Simulation summary

1. AgCNS [Pnnm], -0.75% biaxial strain in the (001) plane: DFT (r2SCAN) lowest optical phonon at the zone centre (negative if imaginary) 12.60 cm⁻¹